r2SCAN with HSE06 band edges run on rhombohedral CdSnF6 in R-3, no. 148, F_i defect finished: ZPL position for electron capture by a center of charge 0 = 3.85 eV, Franck-Condon shift dFC for capture of an electron by a center of charge 0 = 2.75 eV, avg. phonon energy (e⁻ capture at q = 0) = 47 meV, lower limit of the Huang-Rhys parameter for electron capture at q = 0 = 59.0, configuration-coordinate crossing-point barrier for electron capture by the 0 charge state = 0.11 eV, photoluminescence peak energy for radiative recombination of a conduction-band electron with the defect in charge state 0 = 1.11 eV
r2SCAN with HSE06 band edges run on tetragonal InPS4 in I-4, no. 82, Sn_In defect (remark: further charges may be stable) finished: zero-phonon line (ZPL) for hole capture at q = -1 = 1.85 eV, dFC (hole capture, initial charge state -1) = 0.76 eV, average phonon energy ⟨ħω⟩ for hole trapping at a defect of charge -1 = 23 meV, HR factor S, lower limit (h⁺ capture, charge state -1) = 33.2, classical hole capture barrier (q = -1) = 0.39 eV, Eem (radiative h⁺ capture, initial charge -1) = 1.09 eV